DFT results

r²SCAN+rVV10 predicts that Sr8Bi5Te (I-4) has a calculated band gap with spin-orbit coupling of 0.00 eV.
HSE predicts that monoclinic Ba₁₆TiOsW₆O₄₀ (No. 8) has a calculated band gap with spin-orbit coupling of 1.72 eV, a density of 7.02 g/cm³ and an energy above competing phases of 15 meV/atom.
r²SCAN+U predicts that MnNpO4 (Cmmm) has a calculated band gap with spin-orbit coupling of 0.00 eV.
r²SCAN predicts that tetragonal La₂MgSn₉ (No. 123) has a calculated band gap with spin-orbit coupling of 0.00 eV.